Computed values

crystal, space group, functional, mean Bader charge (La) [e], mean Bader charge (Ce) [e], mean Bader charge (As) [e], mean Bader charge (O) [e]
LaCeAsO₂, "I4mm, #107", r2SCAN, 1.96, 2.08, -1.47, -1.28